With r2SCAN+rVV10, we obtain for monoclinic HLa₅N₄ (#12) a shear modulus of elasticity of 57 GPa and a Young's modulus of 144 GPa.
With DFT-LDA, we obtain for monoclinic Ba₂O₆YZr (#12) (at p = 10 GPa) (remark: doubtful: the average over energy may be far from the value at the Fermi level itself, and can even change the other way) an electronic DOS in a window of about ±0.2 eV centered on the Fermi energy of 1.036 states/eV per atom.